Simulation summary

Cd₂Mg₆S₅Te₃ in P3m1 (biaxially strained by +1% in the (0001) plane) was studied in r²SCAN+rVV10, where its orientationally averaged effective hole mass (harmonic average) equals 0.382 m0.